## Ta2BaO6 [Fm-3m, no. 225]
PET-MAD, quasi-harmonic to first order (on a structure that the potential relaxed and DFT didn't) results
mean linear thermal expansion from 300 to 1000 K by a learned potential: 7.1 10⁻⁶/K
thermal expansion along a at 300 K by a learned potential: 6.3 10⁻⁶/K
thermal expansion along b at 300 K by a learned potential: 6.3 10⁻⁶/K
thermal expansion along c at 300 K by a learned potential: 6.3 10⁻⁶/K